DFT results

Ba5Si8O21 [Cc] / DFT-r2SCAN / ρ 3.88 g/cc / energy above the convex hull of competing phases 3 meV per atom / cohesive energy (E_coh) 6.34 eV atom⁻¹; vs experiment: Ba5Si8O21 (C2/c): density 3.93 g/cm³ (Eu-doped)
monoclinic Ba2Ti6O13 [C2/m, no. 12] / r2SCAN+U / ρ 4.74 g/cc
triclinic Ga21Si2As21 [P1, no. 1] / r2SCANh / ρ 5.19 g/cc / energy above the convex hull of competing phases 26 meV per atom
tetragonal Y2Cu3AlGe4 [P-4m2, no. 115] / DFT-r2SCAN / ρ 6.59 g/cc
rhombohedral KSn4Se8 [R-3m, no. 166] / r2SCAN+rVV10 / ρ 4.58 g/cc / cohesive energy (E_coh) 3.36 eV atom⁻¹ / total DOS at the Fermi energy 0.23 per eV per atom
monoclinic Ga32P32O [Cm, no. 8], no spin / r2SCAN+rVV10 / ρ 4.15 g/cc / cohesive energy (E_coh) 3.81 eV atom⁻¹
MnCo3Ga4 [P4/mmm] / DFT-r2SCAN / ρ 8.70 g/cc / energy above the convex hull of competing phases 39 meV per atom / cohesive energy (E_coh) 3.78 eV atom⁻¹ / total DOS at the Fermi energy 0.36 per eV per atom
orthorhombic Ba4RuH10 [Cmmm, no. 65] / DFT-r2SCAN / ρ 4.41 g/cc / energy above the convex hull of competing phases 57 meV per atom / cohesive energy (E_coh) 3.12 eV atom⁻¹
hexagonal La6PtBi2 [P-62m, no. 189] / r2SCAN+rVV10 / ρ 8.27 g/cc
Ba2Re2O9 [P4/nmm] / DFT-PBEsol / ρ 6.10 g/cc / energy above the convex hull of competing phases -19 meV per atom
amorphous Si66Al34 oxynitride with 60% N / r2SCAN+rVV10 (remark: a learned potential made the glass) / mass density 2.99 g/cc
rhombohedral NdTh [R-3m, no. 166] / DFT-r2SCAN / ρ 9.37 g/cc / energy above the convex hull of competing phases 50 meV per atom / total DOS at the Fermi energy 1.38 per eV per atom